| compound | space group | system | theory | remark | result |
|---|---|---|---|---|---|
| C11b Cr2Al | I4/mmm | - | HLE17 | - | density of states within about 0.2 eV of the Fermi level 0.794 states/eV per atom; mean Fermi velocity 2.920 10⁵ m/s |
| Ag1 Al3 Co2 | P3m1 | in the Co2CuAl3 lattice | OFR2 | - | density of states within about 0.2 eV of the Fermi level 0.592 states/eV per atom; spin polarisation near the Fermi level -43.81 %; largest spin moment on one atom 1.805 μB |
| Ir3 Mg1 Nb2 | P4/mmm | - | HSE06 | - | density of states within about 0.2 eV of the Fermi level 0.603 states/eV per atom |
| Ag2 Ga1 In1 Y4 | R-3m | - | MS0 | - | density of states within about 0.2 eV of the Fermi level 0.604 states/eV per atom |
| Li3O2 | R-3m | - | PBEsol | - | density of states within about 0.2 eV of the Fermi level 0.781 states/eV per atom; elastic constant C11 95.73 GPa; elastic constant C12 83.17 GPa; elastic constant C13 -2.93 GPa; elastic constant C33 4.36 GPa; elastic constant C44 -4.22 GPa |
| Pt3 S1 Se3 Te2 | Cm | - | SG4 | - | density of states within about 0.2 eV of the Fermi level 0.328 states/eV per atom |
| SrMgZnGa2 | I-4m2 | +1.5% biaxial strain in the (110) plane | HISS | - | density of states within about 0.2 eV of the Fermi level 0.400 states/eV per atom; energy relative to the unstrained cell 3.362 meV/atom; mean in-plane stress, positive in tension 1.425 GPa |
| PdNi3 | I4/mmm | - | PBEsol | - | density of states within about 0.2 eV of the Fermi level 1.621 states/eV per atom; spin polarisation near the Fermi level -79.95 %; shear modulus (Hill average) 94.64 GPa; Young's modulus (Hill average) 248.1 GPa; elastic constant C11 296.9 GPa; elastic constant C12 182.6 GPa |
| Ag3 Al2 Cu2 | R3m | - | HLE17 | - | density of states within about 0.2 eV of the Fermi level 0.287 states/eV per atom |
| Co1 Nb1 | P2/m | - | HSE06 | - | density of states within about 0.2 eV of the Fermi level 0.721 states/eV per atom |
| Co2 Si1 | Fm-3m | biaxially strained by -2% in the (001) plane | WC | - | density of states within about 0.2 eV of the Fermi level 1.473 states/eV per atom; mean Fermi velocity 2.974 10⁵ m/s; spin polarisation near the Fermi level -22.52 %; largest spin moment on one atom 0.162 μB |
| Bi1 In1 Pd3 Sn1 | R3 | - | OFR2 | doubtful | density of states within about 0.2 eV of the Fermi level 0.386 states/eV per atom |